At the r2SCAN level, NaLuCu2P2 [P-3m1] shows an energy above hull (E_hull) of 0.0 meV per atom, a cohesion energy of 4.15 eV atom⁻¹, a D(EF) of 0.11 per eV per atom, an unenhanced Sommerfeld coefficient γ of 1.56 mJ/(mol K²) and a mass per unit volume of 6.14 g cm⁻³.
At the r2SCAN level, Th2Cd3Pb3 [Pmmm] shows an energy above hull (E_hull) of 15 meV per atom, a cohesion energy of 3.24 eV atom⁻¹, a D(EF) of 0.55 per eV per atom, an unenhanced Sommerfeld coefficient γ of 10.32 mJ/(mol K²), a mass per unit volume of 10.86 g cm⁻³ and a formation energy with SOC of -0.312 eV atom⁻¹.
At the r2SCAN level, CaLaPdSn2 [C2/m] shows an energy above hull (E_hull) of 0.0 meV per atom, a cohesion energy of 4.23 eV atom⁻¹, a D(EF) of 0.43 per eV per atom, an unenhanced Sommerfeld coefficient γ of 5.10 mJ/(mol K²), a mass per unit volume of 6.46 g cm⁻³ and a formation energy with SOC of -0.903 eV atom⁻¹.
At the r2SCAN level, Ir4Ag2B3 [Amm2] shows an energy above hull (E_hull) of 21 meV per atom, a cohesion energy of 6.05 eV atom⁻¹, a D(EF) of 0.30 per eV per atom, an unenhanced Sommerfeld coefficient γ of 6.39 mJ/(mol K²), a mass per unit volume of 15 g cm⁻³ and a formation energy with SOC of -0.164 eV atom⁻¹.
At the r²SCAN+rVV10 level, CaTi8Se16 [P-3m1, trigonal] shows an energy above hull (E_hull) of 10 meV per atom, a cohesion energy of 4.78 eV atom⁻¹, a D(EF) of 0.44 per eV per atom, an unenhanced Sommerfeld coefficient γ of 25.8 mJ/(mol K²) and a mass per unit volume of 4.87 g cm⁻³.
At the r2SCAN level, Ti2OF5 [I4/mmm, tetragonal] shows an energy above hull (E_hull) of 2 meV per atom, a cohesion energy of 5.68 eV atom⁻¹, a D(EF) of 0.34 per eV per atom, an unenhanced Sommerfeld coefficient γ of 6.32 mJ/(mol K²) and a mass per unit volume of 2.98 g cm⁻³.
At the r2SCAN level, Rh3IrZn2 [P4/mmm] shows an energy above hull (E_hull) of 62 meV per atom, a cohesion energy of 4.64 eV atom⁻¹, a D(EF) of 0.82 per eV per atom, an unenhanced Sommerfeld coefficient γ of 11.64 mJ/(mol K²), a mass per unit volume of 12.88 g cm⁻³ and a formation energy with SOC of -0.244 eV atom⁻¹.
At the r2SCAN level, Ba3Ag3In8 [Immm, orthorhombic] shows an energy above hull (E_hull) of 53 meV per atom, a cohesion energy of 2.85 eV atom⁻¹, a D(EF) of 0.39 per eV per atom, an unenhanced Sommerfeld coefficient γ of 12.9 mJ/(mol K²) and a mass per unit volume of 7.04 g cm⁻³.
According to r2SCAN, La2Pd4ZnAs3 [P-4m2, tetragonal] has an energy above hull (E_hull) of 65 meV per atom, a cohesion energy of 4.41 eV atom⁻¹, a D(EF) of 0.46 per eV per atom, an unenhanced Sommerfeld coefficient γ of 10.8 mJ/(mol K²) and a mass per unit volume of 8.51 g cm⁻³.
According to r2SCAN, ScCu8Zn4 [I4/mmm, tetragonal] has an energy above hull (E_hull) of 55 meV per atom, a cohesion energy of 3.27 eV atom⁻¹, a D(EF) of 0.38 per eV per atom, an unenhanced Sommerfeld coefficient γ of 11.6 mJ/(mol K²) and a mass per unit volume of 7.93 g cm⁻³.
At the r²SCAN+rVV10 level, EuOBr [P4/nmm, tetragonal] shows an energy above hull (E_hull) of 0.0 meV per atom, a cohesion energy of 4.99 eV atom⁻¹, a D(EF) of 0.25 per eV per atom, an unenhanced Sommerfeld coefficient γ of 1.77 mJ/(mol K²) and a mass per unit volume of 6.71 g cm⁻³. Experimentally, it has a density of 6.67 g/cm³.
At the r2SCAN level, Ag2Ga8Al [C2/m, monoclinic] shows an energy above hull (E_hull) of 103 meV per atom, a cohesion energy of 2.83 eV atom⁻¹, a D(EF) of 0.30 per eV per atom, an unenhanced Sommerfeld coefficient γ of 7.8 mJ/(mol K²) and a mass per unit volume of 6.36 g cm⁻³.
According to r2SCAN, Y3Pt12Sn [P4/mmm] has an energy above hull (E_hull) of 1 meV per atom, a cohesion energy of 6.13 eV atom⁻¹, a D(EF) of 0.62 per eV per atom, an unenhanced Sommerfeld coefficient γ of 23.4 mJ/(mol K²), a mass per unit volume of 16.68 g cm⁻³ and a formation energy with SOC of -0.845 eV atom⁻¹.
At the r2SCAN level, VRu3Si [Cmcm] shows an energy above hull (E_hull) of 62 meV per atom, a cohesion energy of 6.10 eV atom⁻¹, a D(EF) of 0.51 per eV per atom, an unenhanced Sommerfeld coefficient γ of 6.00 mJ/(mol K²) and a mass per unit volume of 9.71 g cm⁻³.
At the r2SCAN level, cubic double perovskite Ba2CaOsO6 shows an energy above hull (E_hull) of 0.0 meV per atom, a cohesion energy of 5.67 eV atom⁻¹, a D(EF) of 0.52 per eV per atom, an unenhanced Sommerfeld coefficient γ of 12.2 mJ/(mol K²), a mass per unit volume of 6.82 g cm⁻³ and a formation energy with SOC of -2.537 eV atom⁻¹.
At the r2SCAN level, Sr2Ir5Si4 [Fmmm, orthorhombic] shows an energy above hull (E_hull) of 49 meV per atom, a cohesion energy of 6.11 eV atom⁻¹, a D(EF) of 0.39 per eV per atom, an unenhanced Sommerfeld coefficient γ of 10.2 mJ/(mol K²), a mass per unit volume of 10.47 g cm⁻³ and a formation energy with SOC of -0.822 eV atom⁻¹.
At the r2SCAN level, BaIrZn3 [Pm-3m, cubic] shows an energy above hull (E_hull) of 0.0 meV per atom, a cohesion energy of 3.11 eV atom⁻¹, a D(EF) of 0.50 per eV per atom, an unenhanced Sommerfeld coefficient γ of 5.85 mJ/(mol K²), a mass per unit volume of 7.56 g cm⁻³ and a formation energy with SOC of -0.390 eV atom⁻¹.
According to r2SCAN, Zr4InAlC2 [P-6m2] has an energy above hull (E_hull) of 36 meV per atom, a cohesion energy of 6.28 eV atom⁻¹, a D(EF) of 0.28 per eV per atom, an unenhanced Sommerfeld coefficient γ of 5.20 mJ/(mol K²) and a mass per unit volume of 6.16 g cm⁻³.
According to r2SCAN, Ni2RhIrAl4 [R-3m] has an energy above hull (E_hull) of 47 meV per atom, a cohesion energy of 5.37 eV atom⁻¹, a D(EF) of 0.61 per eV per atom, an unenhanced Sommerfeld coefficient γ of 11.52 mJ/(mol K²), a mass per unit volume of 8.51 g cm⁻³ and a formation energy with SOC of -0.837 eV atom⁻¹.
At the r2SCAN level, Au2PdAl [P4/mmm, tetragonal] shows an energy above hull (E_hull) of 76 meV per atom, a cohesion energy of 4.03 eV atom⁻¹, a D(EF) of 0.47 per eV per atom, an unenhanced Sommerfeld coefficient γ of 4.40 mJ/(mol K²), a mass per unit volume of 13.76 g cm⁻³ and a formation energy with SOC of -0.407 eV atom⁻¹.
According to r2SCAN, Zr3Al2 [P42/mnm, tetragonal] has an energy above hull (E_hull) of 37 meV per atom, a cohesion energy of 5.29 eV atom⁻¹, a D(EF) of 1.03 per eV per atom, an unenhanced Sommerfeld coefficient γ of 12.10 mJ/(mol K²) and a mass per unit volume of 5.32 g cm⁻³. Experiment gives it a density of 5.34 g/cm³ (X-ray density).
At the r2SCAN level, TaNbAu2 [Cmm2] shows an energy above hull (E_hull) of 50 meV per atom, a cohesion energy of 5.43 eV atom⁻¹, a D(EF) of 0.65 per eV per atom, an unenhanced Sommerfeld coefficient γ of 6.08 mJ/(mol K²), a mass per unit volume of 15.71 g cm⁻³ and a formation energy with SOC of -0.141 eV atom⁻¹.
According to r2SCAN, VMn2B4 [Immm, orthorhombic] has an energy above hull (E_hull) of 0.0 meV per atom, a cohesion energy of 5.76 eV atom⁻¹, a D(EF) of 0.25 per eV per atom, an unenhanced Sommerfeld coefficient γ of 4.20 mJ/(mol K²) and a mass per unit volume of 5.94 g cm⁻³.
At the r2SCAN level, NiRhPt2 [P4/mmm] shows an energy above hull (E_hull) of 20 meV per atom, a cohesion energy of 5.44 eV atom⁻¹, a D(EF) of 1.17 per eV per atom, an unenhanced Sommerfeld coefficient γ of 11.04 mJ/(mol K²), a mass per unit volume of 16.46 g cm⁻³ and a formation energy with SOC of -0.070 eV atom⁻¹.